First-principles data

With r2SCAN+rVV10 with HSE06 band edges, we obtain for a N-for-Se substitution in CdYCsSe3 (space group Cmcm) (Wyckoff position 4c at (0, 0.94, 0.25)) (remark: further charges may be stable) a ZPL energy for electron capture by the 0 charge state of 2.57 eV, an E_rel (e⁻ capture at q = 0) of 0.60 eV, an average phonon energy for electron capture in charge state 0 of 21 meV, a lower-bound Huang-Rhys factor for capture of an electron by the defect with charge 0 of 28.7, a classical barrier for electron capture by multiphonon emission at a center of charge 0 of 1.61 eV and a PL band maximum ħω_max for radiative capture of a CBM electron in charge state 0 of 1.97 eV. With r2SCAN meta-GGA, we obtain for Hf2Zn2BaO7 (space group I4/mmm) an average Bader volume of Ba of 22.3 Å3, an average Bader volume of Zn of 9.0 Å3, an average Bader volume of Hf of 9.7 Å3 and an average Bader volume of O of 13.3 Å3. Calculations on U2CaO6 (space group Immm) with r2SCAN+U shifted to the HSE06 gap yield a na(589 nm) of 2.19, a b-axis refractive index at 589 nm of 2.36 and a refractive index at 589 nm for light polarized along c of 2.44. With r2SCAN meta-GGA, we obtain for Rh2IrGa4 (space group Cmmm) a Rh-site field-gradient asymmetry parameter of 0.49. Calculations on V2AlBa2F11 (space group P32) with r2SCAN+U yield a Vzz at the Al nucleus of 2.08 ×10²¹ V/m², an Al-site field-gradient asymmetry parameter of 0.53, a magnitude of the Al quadrupole coupling constant of 7.37 MHz and a highest Al NQR frequency of 2.11 MHz. With r2SCAN meta-GGA, we obtain for PtRhMoNb (space group Pmmm) an electron occupation of the 5d subshell per platinum atom of 8.7 and a barycentre of the filled part of the Pt 5d band referenced to the Fermi energy of -4.28 eV. Calculations on an Au-for-P substitution (site 4 of 4) in black ZnP2 (1 of 16 replaced) with r2SCAN meta-GGA yield a lattice parameter along the a axis of 8.717 Å, a b of 7.269 Å, a c of 7.757 Å, an average bond length at the dopant site (4 nearest neighbors) of 2.558 Å and a ΔV_atom/V_atom of 2.033 %. Calculations on the MoSeTe/PtSTe vdW heterojunction with r2SCAN+rVV10 yield an adhesion energy of 15.7 meV/Å^2, a separation between the two sheets of 3.93 Å and an interface dipole Δ of -0.0792 eV. With r2SCAN meta-GGA, we obtain for Li3N2H16B3 (space group P21) (remark: has imaginary modes) an optical permittivity ε_opt of 2.42, a refractive index n of 1.56, a birefringence magnitude of 0.020, a below-gap reflectance of 0.047, an electronic dipole polarizability of 15.1 Å³ per formula unit and a highest longitudinal-optic (LO) polar mode frequency of 3495 1/cm. Calculations on CeLi2NaI6 (space group R3) with r2SCAN+U yield a magnetisation μ0M of 0.032 T. Calculations on K8HI4Cl3 (space group R-3m) with r2SCAN+rVV10 yield a magnitude of the Cl quadrupole coupling constant of 2.69 MHz and a highest Cl NQR frequency of 1.36 MHz. With PET-OMAD-S (machine-learned potential), we obtain for CdGeN2 (space group R-3m) a softest optical mode frequency at q = 0 (negative if unstable) of 40.82 1/cm. With r2SCAN+rVV10, we obtain for GeTeCl (space group P-1) a hole effective mass along a direction 18° from [11−1] of 0.091 m₀, a hole mass mh at 17° off the b-axis of 0.46 m₀ and a hole effective mass along a direction 18° from [101] of 7.0 m₀. With r2SCAN meta-GGA, we obtain for Sn3NiBa (space group I4mm) (under biaxial strain of +1% in the (001) plane) (remark: without LO-TO splitting) an ω_max(Γ) of 189 1/cm. Calculations on La vacancy in La3AgO6 (space group P2/m) (site 2n at 0.39 0.5 0.23) with r2SCAN with HSE06 band edges (remark: further charges may be stable) yield an unpaired electron count at charge +1 of 2, an unpaired electron count at charge 0 of 1, an unpaired electron count at charge -1 of 0.00 and an unpaired electron count at charge -3 of 0.00. With HSE06 hybrid DFT, we obtain for Fr2NaCaF6 (space group Fm-3m) a calculated energy gap for one spin direction of 8.98 eV.